Simulation summary

crystal	space group	case	functional	site-averaged isomer shift δ<sub>IS</sub> (rel. to Ir metal) [mm/s]
Ir<sub>3</sub>Mg<sub>3</sub>Gd<sub>2</sub>La	Amm2, orthorhombic	Mössbauer hyperfine parameters of 193Ir	DFT (r2SCAN)	2.14
Sn<sub>2</sub>Ir<sub>2</sub>La	P4/nmm, tetragonal	Mössbauer hyperfine parameters of 193Ir	DFT (r2SCAN)	-0.24
Ir<sub>5</sub>RhMo<sub>2</sub>	Amm2, orthorhombic	Mössbauer hyperfine parameters of 193Ir	DFT (r2SCAN)	0.61
Ir<sub>6</sub>MnCr	P4/mmm, tetragonal	Mössbauer hyperfine parameters of 193Ir	DFT (r2SCAN)	0.57